Crystal, Symmetry, Method, Result
Cu3NiTe4, P-43m, TM, volume of the conventional unit cell (8 atoms) 177.6 Å³
B4Al4P6SbAs, Imm2, GGA-PBEsol, volume of the conventional unit cell 538.5 Å³; number of atoms in the cell 32; volume per atom 16.83 Å³
ZrAs, Fm-3m, PET-OMAD-S (machine-learned potential), volume of the conventional unit cell (Z = 4) 157.8 Å³; volume per atom 19.73 Å³
Se, C2/m, PBE+D3(BJ), volume of the conventional unit cell 132.4 Å³; number of atoms in the cell 6